DFT results

With GW (G0W0 from r2SCAN), we obtain for cubic potassium aluminate a calculated VBM–CBM gap of 6.06 eV.

With r2SCAN, we obtain for Cs₂BaCd₂O₄(010) surface (No. 12) (thickness t = 4.0 Å) a calculated VBM–CBM gap of 2.09 eV.

Calculations on CaSn₃Se₄ (No. 221) with PBE0-1/3 (remark: doubtful: the run may have ended in a false, metastable or unconverged electronic or spin state) yield a calculated VBM–CBM gap of 0.88 eV.

With HSE06, we obtain for S (R-3) a calculated VBM–CBM gap of 2.92 eV. Measurements on S (Fddd) find a band gap of 2.6 eV (300 K).

Calculations on Ca8BiIn15O32 (R-3m) (no spin) with r2SCANh yield a calculated VBM–CBM gap of 2.49 eV.

With HSE06, we obtain for eta-manganese(II) nitride a calculated VBM–CBM gap of 0.00 eV.

With evGW@r2SCAN, we obtain for Rb₂CdPbTe₄ (No. 125) a calculated VBM–CBM gap of 0.84 eV.

With PBEsol, we obtain for Lu2Pt2In (P4/mbm) a calculated VBM–CBM gap of 0.00 eV.

With PBEsol, we obtain for Ru₂AgCu₄ (No. 160) (+2.25% isotropic strain within the (0001) plane) a calculated VBM–CBM gap of 0.00 eV.

With HSE06, we obtain for LiNd₅S₈ (No. 82) (remark: 4f levels left out) a calculated VBM–CBM gap of 2.69 eV.

With HSEsol, we obtain for Mn₅Fe (No. 8) (+1.6% isotropic strain within the (100) plane) a calculated VBM–CBM gap of 0.00 eV.

With LAK, we obtain for MgIn₂S₄ (magnesium indium sulfide) (No. 74) (structure from r2SCAN relaxation) a calculated VBM–CBM gap of 1.98 eV.

With r2SCAN+U, we obtain for Cs₂U(BO₃)₂ (No. 166) a calculated VBM–CBM gap of 1.68 eV.

With HSE06, we obtain for CdHg₂Te₃(110) surface (No. 22) (thickness t = 6.0 Å) a calculated VBM–CBM gap of 1.48 eV.

Calculations on SrPt₃O₆ (No. 65) with HSE06 yield a calculated VBM–CBM gap of 0.95 eV.

Calculations on LiNb₂O₅ (No. 63) with HSE06 yield a calculated VBM–CBM gap of 0.00 eV.

Calculations on LaAg₂Al₂ (No. 139) (pressurized to 1.5 GPa) with r2SCAN yield a calculated VBM–CBM gap of 0.00 eV.

With PBEsol, we obtain for NbZrGe₂O₈ (No. 111) a calculated VBM–CBM gap of 0.00 eV.

Calculations on Sc₃MoN₄ (No. 217) with HSEsol yield a calculated VBM–CBM gap of 1.56 eV.

Calculations on Ca₂YPt (No. 99) with r2SCAN yield a calculated VBM–CBM gap of 0.00 eV.

With HSE06, we obtain for CaK2I4 (C2/m) a calculated VBM–CBM gap of 4.60 eV.

Calculations on AgPdCl₂F₄ (No. 2) with HSE06 yield a calculated VBM–CBM gap of 0.61 eV.

With HISS, we obtain for Pd2Te (P63/mmc) a calculated VBM–CBM gap of 0.00 eV.

With HSE06, we obtain for MgMnZrS4 (Imma) a calculated VBM–CBM gap of 1.03 eV.